compound, symmetry, theory, linear dichroism of the O K edge [Mb], depth of the O K edge's first peak under the conduction band by the Bethe-Salpeter equation [eV]
Ag2CrO4, Pnma, BSE on r2SCAN, 1.876, 1.5